DFT results

[DFT (PBEsol)] Y-Ru-Rh compound Y6RuRh5 (Cmmm), neutral yttrium-on-rhodium antisite defect (site 1 of 3), 36 atoms/cell: density of electronic states g(E) within roughly 0.4 eV on either side of the Fermi level = 0.483 states/eV per atom